With r²SCAN, we obtain for orthorhombic InCu$_{2}$Ca (Pmma) a volume of the unit cell of 152.9 Å³, a number of atoms in the cell of 8 and a volume per atom of 19.11 Å³.